Ba2AcPaAs4 (space group P2/m) | r2SCAN+rVV10 | unit-cell volume (Z = 1): 257.4 Å³
GaP (gallium phosphide) (space group Pa$\bar{3}$) | r²SCAN | unit-cell volume (Z = 8): 303.1 Å³ | volume per atom: 18.94 Å³
B$_3$AlP$_2$Sb$_2$ (space group P3m1) | r2SCAN+SOC | unit-cell volume (8 atoms): 136.9 Å³
Zn$_2$SSe (space group Pmn2$_1$) | Stillinger-Weber (force field) | unit-cell volume: 171.3 Å³ | number of formula units Z: 2
beta-K2SO4-type potassium selenate | r²SCAN | unit-cell volume (28 atoms): 473.2 Å³
Zr$_2$ZnN (space group Cmcm) | MACE-MPA-0 (machine-learned potential) | unit-cell volume: 251.5 Å³ | number of formula units Z: 4
CdMg$_4$SeTe$_4$ (space group Imm2) | r2SCANh | unit-cell volume: 648.2 Å³ | number of formula units Z: 2
Na3W10Si16 (space group I4/mmm) | r2SCAN+rVV10 | unit-cell volume (58 atoms): 885.1 Å³ | volume per atom: 15.26 Å³